Simulation summary

Compound, Functional, Remark, Result
"amorphous Si–C (60 at.% Si and 40 at.% C, 2.468 g/cc)", r²SCAN+rVV10, a learned potential made the glass, harmonic vibrational heat capacity per unit mass at 500 K 0.968 J/(g K); harmonic vibrational heat capacity per unit mass at 600 K 1.02 J/(g K)
amorphous Si0.62Sr0.32Al0.06O1.65, r²SCAN+rVV10, a learned potential made the glass, harmonic vibrational heat capacity per unit mass at 500 K 0.740 J/(g K); harmonic vibrational heat capacity per unit mass at 600 K 0.779 J/(g K)
amorphous P24Ta15Ti46Zr15, DFT-r2SCAN, a learned potential made the glass, harmonic vibrational heat capacity per unit mass at 500 K 0.342 J/(g K); harmonic vibrational heat capacity per unit mass at 600 K 0.346 J/(g K)
amorphous W76Zn24, DFT-r2SCAN, a learned potential made the glass; some cells are partly ordered, harmonic vibrational heat capacity per unit mass at 100 K 0.112 J/(g K); harmonic vibrational heat capacity per unit mass at 150 K 0.135 J/(g K); harmonic vibrational heat capacity per unit mass at 200 K 0.145 J/(g K); harmonic vibrational heat capacity per unit mass at 250 K 0.150 J/(g K); harmonic vibrational heat capacity per unit mass at 300 K 0.153 J/(g K); harmonic vibrational heat capacity per unit mass at 400 K 0.156 J/(g K)
amorphous B8Co17Fe70Hf5, DFT-r2SCAN, a learned potential made the glass, harmonic vibrational heat capacity per unit mass at 100 K 0.217 J/(g K); harmonic vibrational heat capacity per unit mass at 150 K 0.296 J/(g K); harmonic vibrational heat capacity per unit mass at 200 K 0.339 J/(g K); harmonic vibrational heat capacity per unit mass at 250 K 0.364 J/(g K); harmonic vibrational heat capacity per unit mass at 300 K 0.380 J/(g K); harmonic vibrational heat capacity per unit mass at 400 K 0.397 J/(g K)
amorphous Hf0.47Si0.31Zr0.13Mg0.09O1.91, r²SCAN+rVV10, a learned potential made the glass, harmonic vibrational heat capacity per unit mass at 500 K 0.453 J/(g K); harmonic vibrational heat capacity per unit mass at 600 K 0.473 J/(g K)
amorphous W55Ir40Au5, DFT-r2SCAN, a learned potential made the glass, harmonic vibrational heat capacity per unit mass at 500 K 0.131 J/(g K); harmonic vibrational heat capacity per unit mass at 600 K 0.132 J/(g K)
amorphous Zn0.66W0.18Mg0.09Ga0.07O1.395, r²SCAN+rVV10, a learned potential made the glass, harmonic vibrational heat capacity per unit mass at 500 K 0.508 J/(g K); harmonic vibrational heat capacity per unit mass at 600 K 0.524 J/(g K)
amorphous Al79Y21 oxide, r²SCAN+rVV10, a learned potential made the glass, harmonic vibrational heat capacity per unit mass at 100 K 0.213 J/(g K); harmonic vibrational heat capacity per unit mass at 150 K 0.357 J/(g K); harmonic vibrational heat capacity per unit mass at 200 K 0.480 J/(g K); harmonic vibrational heat capacity per unit mass at 250 K 0.580 J/(g K); harmonic vibrational heat capacity per unit mass at 300 K 0.658 J/(g K); harmonic vibrational heat capacity per unit mass at 400 K 0.764 J/(g K)
amorphous Hf0.76Y0.18La0.06O1.88, r²SCAN+rVV10, a learned potential made the glass, harmonic vibrational heat capacity per unit mass at 500 K 0.340 J/(g K); harmonic vibrational heat capacity per unit mass at 600 K 0.350 J/(g K)
amorphous Sn0.74Zn0.17Ge0.09O1.83, r²SCAN+rVV10, a learned potential made the glass, harmonic vibrational heat capacity per unit mass at 500 K 0.466 J/(g K); harmonic vibrational heat capacity per unit mass at 600 K 0.482 J/(g K)
amorphous La0.58Nb0.42O1.92, r²SCAN+rVV10, a learned potential made the glass, harmonic vibrational heat capacity per unit mass at 500 K 0.440 J/(g K); harmonic vibrational heat capacity per unit mass at 600 K 0.452 J/(g K)